Simulation summary

crystal & symmetry & theory & remark & result \\
\hline
KLi3TiS4 & P-43m & PET-MAD-S 1.6+D3(BJ) (machine-learned potential) & - & volume of the unit cell 222.4 Å³; number of formula units Z 1 \\
AuPtCaSr & C2 & SevenNet-0 (machine-learned potential) & - & volume of the unit cell (Z = 2) 211.6 Å³ \\
SnC5Si2 & I-4 & GFN1-xTB (tight binding) & - & volume of the unit cell (16 atoms) 160.6 Å³ \\
Cd4TeSe3 & I-42m & r²SCAN+rVV10 & - & volume of the unit cell 477.6 Å³; number of formula units Z 2; volume per atom 29.85 Å³ \\
Ta & Im-3m & GGA-PBEsol & - & volume of the unit cell 35.39 Å³; number of atoms in the cell 2 \\
Ag4In2Cl5Br & P3m1 & GGA-PBE & - & volume of the unit cell 389.4 Å³; number of atoms in the cell 12; volume per atom 32.45 Å³ \\
SnPtYLi & F-43m & MS2 & - & volume of the unit cell (Z = 4) 296.2 Å³; volume per atom 18.51 Å³ \\
PdTeSe & P3m1 & r2SCAN meta-GGA & - & volume of the unit cell (3 atoms) 67.53 Å³ \\
LiBeCrP2O8 & P3 & r²SCAN+U & - & volume of the unit cell (Z = 1) 130.9 Å³ \\
ZnCuAgSiSe4 & I-4 & GGA-PBEsol & - & volume of the unit cell (Z = 2) 353.6 Å³; volume per atom 22.10 Å³ \\
FeTi2Zr & P4/mmm & r2SCAN meta-GGA & - & volume of the unit cell (Z = 1) 67.08 Å³ \\
MgGa2 & P6/mmm & r2SCAN meta-GGA & - & volume of the unit cell 54.15 Å³; number of atoms in the cell 3; volume per atom 18.05 Å³ \\
Zr3Ta2Si3O & P63/mcm & r2SCAN meta-GGA & - & volume of the unit cell 281.5 Å³; number of atoms in the cell 18; volume per atom 15.64 Å³ \\
AlInTe3 & Cc & r²SCAN+SOC & - & volume of the unit cell 701.1 Å³; number of atoms in the cell 20 \\
HgSe & P63/mmc & DFT-LDA & doubtful: it relaxed to a cell whose proportions differ from the given one's by over 8% & volume of the unit cell (Z = 2) 107.4 Å³; volume per atom 26.85 Å³ \\
AlPtMgLa & Amm2 & r2SCAN meta-GGA & - & volume of the unit cell (Z = 4) 351.4 Å³ \\
EuOCl & R-3m & r²SCAN+rVV10 & - & volume of the unit cell (hexagonal axes) 362.2 Å³; number of formula units Z 6 \\
Cd2Tl2Te3 & I-4m2 & r2SCAN meta-GGA & - & volume of the unit cell 490.8 Å³; number of formula units Z 2 \\
CoAlCu2 & P4mm & EAM (force field) & doubtful: it relaxed to a cell whose proportions differ from the given one's by over 8% & volume of the unit cell 51.30 Å³; number of atoms in the cell 4 \\
TiSn2O4 & P-3m1 & optB86b-vdW & - & volume of the unit cell 236.5 Å³; number of formula units Z 2 \\
Ga2SrSe2Te2 & Cccm & GGA-PBEsol & - & volume of the unit cell 820.5 Å³; number of formula units Z 4; volume per atom 29.30 Å³ \\
AuPO2 & Pm & DFT-LDA & doubtful: it relaxed to a cell whose proportions differ from the given one's by over 8% & volume of the unit cell 54.70 Å³; number of atoms in the cell 4 \\
Sn3ZrS5Te3 & P3m1 & rev-vdW-DF2 & - & volume of the unit cell (12 atoms) 313.9 Å³ \\
PbGe7 & Pmm2 & PET-MAD-S 1.6 (machine-learned potential) & - & volume of the unit cell 201.4 Å³; number of formula units Z 1 \\
Li3FeO6 & P6_322 & r²SCAN+U & - & volume of the unit cell (Z = 2) 193.8 Å³ \\
Hf4N5I & P-3m1 & GGA-PBE & - & volume of the unit cell 148.0 Å³; number of formula units Z 1 \\
Ir5V2Nb & Amm2 & HSE06 hybrid DFT & - & volume of the unit cell (16 atoms) 225.5 Å³ \\
In2TeSe & R3m & DFT-LDA & - & volume of the unit cell (hexagonal axes) 374.6 Å³; number of formula units Z 3 \\
WSiO4 & I4_1md & MACE-MPA-0 (machine-learned potential) & - & volume of the unit cell (Z = 4) 244.0 Å³; volume per atom 10.17 Å³ \\
In4Rb & I4/mmm & HSEsol & - & volume of the unit cell 297.1 Å³; number of formula units Z 2; volume per atom 29.71 Å³ \\
SnRh6Hf & P4/mmm & GGA-PBEsol & - & volume of the unit cell (Z = 1) 118.8 Å³ \\
Ag2TiMoO6 & P4/mmm & r2SCAN meta-GGA & - & volume of the unit cell (10 atoms) 116.5 Å³ \\